{"compound": "a-Si0.605N0.395:H (14 at.% H, mass density 2.393 g cm⁻³)", "method": "r2SCAN+rVV10", "remark": "a learned potential made the glass", "electronic contribution to the dielectric constant": 7.04, "static dielectric constant": 10.1}
{"compound": "Cu2F8InNi", "space_group": "Cmmm, no. 65", "method": "DFT (LDA)", "remark": "doubtful: the cells may be in different spin or electronic states, so their differences needn't come from the stated change", "total magnetic moment per atom [μB/atom]": 0.2}